First-principles data

r²SCAN+rVV10 predicts that Ca2PuBr6 [R-3] has an electron band mass of 3.00 m₀.
r²SCAN+rVV10 predicts that C19H15NO2S [P-1, triclinic] has an electron band mass of 11.00 m₀.
DFT (r2SCAN) predicts that Cu2TiS3 [Cmc21, orthorhombic] has an electron band mass of 1.10 m₀.
DFT (r2SCAN) gives BaAl2O(BO3)2 [R32, rhombohedral] an electron band mass of 0.55 m₀.
DFT (r2SCAN) gives Cs4AuBr3 [Cmmm, orthorhombic] an electron band mass of 0.64 m₀.
r²SCAN+U+rVV10 gives MnFe2Br8 [C2/m] an electron band mass of 18.00 m₀.